Mo2 Ni1 Si2 [P4/mbm]; r2SCAN; unit cell volume 132.4 Å³; number of formula units Z 2
Hf3 S4 [P6_3/mmc]; r2SCAN; unit cell volume (14 atoms) 272.7 Å³
Al2 Ni1 [I4/mmm]; MACE-MPA-0 (machine-learned potential); unit cell volume 79.74 Å³; number of formula units Z 2
Co1 Hf1 Ni1 Si2 [C2/m]; r2SCAN; unit cell volume (20 atoms) 263.4 Å³; volume per atom 13.17 Å³
As4 Cr1 Mn2 [C2/m]; r2SCAN; unit cell volume (14 atoms) 253.7 Å³
NbGe [Pnma]; r2SCAN; unit cell volume 133.5 Å³; number of atoms in the cell 8
Cu1 Ga2 Ni2 Ru1 V2 [C222]; SG4; unit cell volume (Z = 2) 198.2 Å³
Hf1 In1 Ru2 [Fm-3m]; r2SCAN; unit cell volume 265.0 Å³; number of formula units Z 4
Mg2Zn3O5 [I-4m2]; r2SCAN; unit cell volume (20 atoms) 236.8 Å³
Hf5 O15 Ra4 Sr1 [R-3m]; r2SCAN; unit cell volume (hexagonal axes, Z = 3) 1110 Å³; volume per atom 14.80 Å³
Cd1 Pb1 S1 Te1 [R3m]; r2SCAN; unit cell volume (hexagonal axes, 12 atoms) 326.3 Å³; volume per atom 27.19 Å³
Cu5 S1 Sc1 [P4/mmm]; r2SCAN; unit cell volume 100.2 Å³; number of formula units Z 1; volume per atom 14.31 Å³
C1 Ge1 [Imm2]; LDA; unit cell volume 163.1 Å³; number of formula units Z 6; volume per atom 13.59 Å³
Mn1 Se1 [P6_3/mmc]; MACE-MPA-0 (machine-learned potential); unit cell volume 80.52 Å³; number of formula units Z 2
Se6 Sn1 Ta3 [P6_3/mcm]; MACE-MPA-0 (machine-learned potential); unit cell volume (Z = 2) 484.7 Å³
Ta2NbRu6Pt3 [C2/m]; r2SCAN+rVV10+SOC; unit cell volume (Z = 2) 350.7 Å³; volume per atom 14.61 Å³
O9 V3 Zr1 [Cc]; r2SCAN+U; unit cell volume (Z = 4) 719.7 Å³; volume per atom 13.84 Å³
Hf2 Zn1 [I4/mmm]; PET-OMat-S (machine-learned potential); unit cell volume 118.5 Å³; number of formula units Z 2; volume per atom 19.74 Å³
Ag4 Y5 Zn1 [P4/mmm]; r2SCAN; unit cell volume 235.8 Å³; number of atoms in the cell 10; volume per atom 23.58 Å³
Ag3 S2 Ta1 Te2 [C2]; HSE06; unit cell volume 447.9 Å³; number of formula units Z 2
α-quartz GeO2 [P3221]; PBE; unit cell volume (Z = 3) 129.6 Å³
Mo1 O4 W1 [Cmmm]; PBE; unit cell volume 134.4 Å³; number of formula units Z 2; volume per atom 11.20 Å³
Al1 Ho2 Sn2 [P4/mbm]; r2SCAN; unit cell volume 247.2 Å³; number of atoms in the cell 10
O8 Sn1 Sr2 Ti2 [C2/m]; r2SCAN; unit cell volume (26 atoms) 362.4 Å³
In1 Rh2 Si2 [I4/mmm]; r2SCAN; unit cell volume 156.7 Å³; number of atoms in the cell 10
Cl6 Re1 Sr1 [R-3]; r2SCAN+rVV10; unit cell volume (hexagonal axes) 629.0 Å³; number of atoms in the cell 24; volume per atom 26.21 Å³
Bi1 I1 O2 Pb1 [Cmcm]; HSE06; unit cell volume 456.8 Å³; number of formula units Z 4
As2 C2 Hf1 Ta3 [P3m1]; PBEsol; unit cell volume (8 atoms) 113.9 Å³
Cl8 Cu2 Mn1 Rb1 [P-1]; r2SCAN+U+rVV10; unit cell volume 293.8 Å³; number of formula units Z 1; volume per atom 24.48 Å³
Al1 Li1 P2 S6 [P-31c]; HSE06+D3; unit cell volume (Z = 2) 370.6 Å³
face-centered cubic Pd; r2SCAN; unit cell volume (4 atoms) 59.85 Å³
Mg1 N2 Sn1 [R3m]; PBE; unit cell volume (hexagonal axes, 12 atoms) 173.0 Å³